DFT results

compound	symmetry	method	heat of formation [eV atom⁻¹]
monoclinic Tb$_4$Y$_6$Te$_{15}$	C2/m, monoclinic	r²SCAN+D4	-1.65
triclinic (C$_4$H$_8$O$_2$S$_2$)(C$_4$H$_6$O$_4$)	P-1, triclinic	r²SCAN+rVV10	-0.49